DFT results

crystal, space group, method, remark, result
BeCdGeS3O, #1, HSE06, -, volume of the conventional unit cell (7 atoms) 131.7 Å³; volume per atom 18.81 Å³
TlCrTe2, #123, PBEsol, -, volume of the conventional unit cell (Z = 1) 102.4 Å³
Ti2Nb4Cd4Al2C3, P-3m1, r2SCAN+rVV10, -, volume of the conventional unit cell 236.0 Å³; number of formula units Z 1
AuPd2Zn, I4/mmm, r2SCAN+rVV10+SOC, -, volume of the conventional unit cell (Z = 2) 119.7 Å³; volume per atom 14.97 Å³
Tl2InTiCl6, #148, r2SCAN, -, "volume of the conventional unit cell (hexagonal axes, 30 atoms) 882.0 Å³; volume per atom 29.40 Å³"
BaP2, #14, r2SCAN+rVV10, -, volume of the conventional unit cell (18 atoms) 479.3 Å³
TiAg5, #65, SevenNet-l3i5 (machine-learned potential), -, volume of the conventional unit cell (12 atoms) 214.1 Å³
HfSiC2, #186, MACE-MPA-0 (machine-learned potential), doubtful: it relaxed to a cell whose proportions differ from the given one's by over 8%, volume of the conventional unit cell (8 atoms) 104.4 Å³
Y2RuFeSi2, #115, PET-OMat-S (machine-learned potential), -, volume of the conventional unit cell 111.1 Å³; number of formula units Z 1
LiAgMnO2, #15, PBE+U, -, volume of the conventional unit cell (20 atoms) 256.0 Å³
BeTl2GeTe4, #42, PET-MAD-S 1.6 (machine-learned potential), -, volume of the conventional unit cell (96 atoms) 2913 Å³
Pt3Au2Ga6Al4, R-3m, r2SCAN, -, "volume of the conventional unit cell (hexagonal axes, 45 atoms) 803.3 Å³"
PbGe13, #119, PET-OMat-S (machine-learned potential), -, volume of the conventional unit cell (Z = 2) 706.9 Å³
CrFeCoPb, #216, r2SCAN, "doubtful: the cells may be in different spin or electronic states, so their differences needn't come from the stated change", volume of the conventional unit cell (Z = 4) 227.7 Å³
PNO, #9, LDA, -, volume of the conventional unit cell (12 atoms) 143.6 Å³
CaMnFeAs2, #119, PBEsol, -, volume of the conventional unit cell 166.7 Å³; number of formula units Z 2
NbFe6Ge6, P6/mmm, PBE, -, volume of the conventional unit cell (13 atoms) 177.1 Å³; volume per atom 13.62 Å³
UIrS3, #62, PBE, -, volume of the conventional unit cell (Z = 4) 366.2 Å³
BaGdCuO2(BO3), #100, r2SCAN, -, volume of the conventional unit cell (Z = 2) 222.5 Å³; volume per atom 12.36 Å³
Si2ZrTiO8, #25, PBE, -, volume of the conventional unit cell (12 atoms) 191.0 Å³; volume per atom 15.92 Å³
TiMo2, #194, HSE06, -, volume of the conventional unit cell 198.6 Å³; number of formula units Z 4; volume per atom 16.55 Å³
Na2AgAl4Ge2, #139, r2SCAN, -, volume of the conventional unit cell (Z = 2) 362.3 Å³
LaNi2SnSi, #107, PET-OMat-S (machine-learned potential), -, volume of the conventional unit cell 186.4 Å³; number of atoms in the cell 10; volume per atom 18.64 Å³
SbOF3, Immm, r2SCAN+rVV10, -, volume of the conventional unit cell (10 atoms) 124.1 Å³